First-principles data

We ran HSE06 hybrid DFT on Mn2SiO6 in Pnnm and found that its magnetic moment is 0.00 μB per formula unit.
When monoclinic MnPb₃Se₂Te₂ in Pm, No. 6 is calculated with r2SCAN meta-GGA (remark: not the ground state), the total magnetic moment per formula unit is 5.00 μB.
We ran r2SCAN meta-GGA on B2 GaIr and found that its magnetic moment per formula unit is 0.00 μB.
When rhombohedral FeZn₅ in R32, No. 155 is calculated with DFT-LDA (remark: not the ground state), the magnetic moment is 1.30 μB/formula unit.
When orthorhombic Al₂Co₂FeTi in Imm2, No. 44 is calculated with r2SCAN meta-GGA (remark: the magnetic order is undecided), the net magnetic moment is 0.05 μB per formula unit.
When monoclinic LiO₆PY₂ in P2₁/c, No. 14 is calculated with r2SCAN meta-GGA, the magnetic moment per formula unit is 0.00 μB.
When rhombohedral O₆Rb₂Se₂Sr in R3̄m, No. 166 is calculated with r2SCAN meta-GGA, the net moment is 0.00 μB/formula unit.
We ran r2SCAN meta-GGA on orthorhombic CuGa₃Nd₂ in Imm2, No. 44 (remark: 4f moments left out) and found that its net moment is 0.00 μB/formula unit.
When monoclinic Cr₂Na₃S₆Y in C2/m, No. 12 is calculated with r2SCAN meta-GGA, the total magnetic moment is 0.00 μB per formula unit.
When Mn3ZnN in Pm-3m is calculated with DFT (PBE) (remark: other calculations of this phase find no net moment), the total magnetic moment is 3.82 μB per formula unit.
We ran r2SCAN meta-GGA on cubic perovskite MoO₃Pb in Pm3̄m, No. 221 and found that its magnetic moment is 0.00 μB per formula unit.
We ran AM05 on orthorhombic BaF₄Mn in Cmc2₁, No. 36 (remark: in its own antiferromagnetic order) and found that its total magnetic moment is 0.00 μB/formula unit.
When rhombohedral F₆MgZr in R3̄, No. 148 is calculated with r2SCAN meta-GGA, the total magnetic moment is 0.00 μB per formula unit.
We ran DFT (PBEsol) on orthorhombic C₂Co₅Ga in Immm, No. 71 (remark: not the ground state) and found that its total magnetic moment is 0.81 μB per formula unit.
We ran r²SCAN+rVV10 on orthorhombic Fe₂NiTe₂ in Ibam, No. 72 (remark: other calculations of this phase find no net moment) and found that its net moment is 7.11 μB/formula unit.
We ran MS1 on hexagonal CNTaTi in P6̄m2, No. 187 (remark: another spin order may be lower) and found that its total spin moment is 0.53 μB/formula unit.
When Ag2SnTe3 in Cc is calculated with HSE06 hybrid DFT, the total spin moment is 0.00 μB/formula unit.
When rhombohedral Al₄O₅ in R3̄m, No. 166 is calculated with r2SCAN meta-GGA, the net magnetic moment is 0.00 μB/formula unit.
We ran r2SCAN meta-GGA on tetragonal BiDyOS₂ in P4/nmm, No. 129 (remark: 4f moments left out) and found that its total spin moment is 0.00 μB per formula unit.
When Ti2Ni4P3 in P-3m1 is calculated with r²SCAN+rVV10 (remark: the magnetic order is undecided), the magnetic moment is 1.5 μB per formula unit.
We ran DFT-LDA on cubic Fe₂SiV in F4̄3m, No. 216 (remark: another spin order may be lower) and found that its magnetic moment is 2.69 μB per formula unit.
When tetragonal MgSiSr in P4/nmm, No. 129 is calculated with vdW-DF-cx, the magnetic moment is 0.00 μB per formula unit.
We ran r²SCAN+rVV10 on monoclinic Be₂MgTe₅Zn₂ in P2₁, No. 4 and found that its net moment is 0.00 μB/formula unit.
We ran r²SCAN+rVV10 on orthorhombic Ac₃Au₁₁ in Immm, No. 71 and found that its magnetic moment per formula unit is 0.00 μB.
We ran r2SCAN meta-GGA on MgGa2GeN4 in Pmn21 and found that its total spin moment per formula unit is 0.00 μB.
We ran r2SCAN meta-GGA on hexagonal Sb₃Ti₅ in P6₃/mcm, No. 193 and found that its total spin moment per formula unit is 1.70 μB.
We ran DFT-LDA on hexagonal Co₅Ge₃Ni in P6₃/mcm, No. 193 (remark: another spin order may be lower) and found that its total magnetic moment per formula unit is 1.03 μB.
When orthorhombic Au₁₁Sr₃ in Immm, No. 71 is calculated with r2SCAN meta-GGA, the total magnetic moment is 0.00 μB/formula unit.
When rhombohedral AuCo₃FeTi in R3m, No. 160 is calculated with TM (remark: doubtful; another spin order may be lower), the net moment is 6.08 μB/formula unit.
When AgCrZrS4 in Cm is calculated with r2SCAN meta-GGA, the total magnetic moment per formula unit is 0.00 μB.
We ran r²SCAN+U on Tutton salt Rb₂Co(SeO₄)₂·6H₂O and found that its total magnetic moment is 3.00 μB per formula unit.
When tetragonal MnPd₃Zn₁₂ in P4/mmm, No. 123 is calculated with DFT (PBEsol), the total magnetic moment per formula unit is 2.60 μ_B.